Calculated properties

According to r²SCAN, monoclinic Mg2MnTaN4 (P2/m) has an E_f of -1.07 eV/atom.

According to GGA-PBEsol, monoclinic HfNbSi2O7 (C2) has an E_f of -2.66 eV/atom.